First-principles data

DFT-r2SCAN gives Zn11Ga17Al (Cm) a volume of 16.7 Å^3/atom.
r2SCAN+rVV10 predicts that WAs2Te2 (R3m) has a volume of 26.0 Å^3/atom.
DFT-r2SCAN predicts that Eu2FeH6 (Fm-3m) has a volume of 10.7 Å^3/atom.
DFT-PBEsol gives Cs2Rb6TeSe3 (Fmm2) a volume of 45.4 Å^3/atom.
r2SCANh gives Cs4ZnP2 (R-3m) a volume of 43.2 Å^3/atom.
r2SCAN+D3(BJ) predicts that Ba4SbTe2Br (I4/mmm) has a volume of 42.5 Å^3/atom.
SOGGA predicts that Ti2CuB2 (Cmmm) has a volume of 10.5 Å^3/atom.
MACE-MPA-0 (machine-learned potential) predicts that RbScGeCl6 (P312) has a volume of 33.0 Å^3/atom.
DFT-r2SCAN gives Ca2Sc3Sn4 (P21/c) a volume of 26.1 Å^3/atom.
r2SCAN+rVV10 gives SrNbVO6 (P21/c) a volume of 13.6 Å^3/atom.
DFT-PBEsol predicts that Mn3Co2Ni7 (Pmmm) has a volume of 10.6 Å^3/atom.
DFT-HSE06 gives BaSrTc2O6 (P63/mmc) a volume of 13.4 Å^3/atom.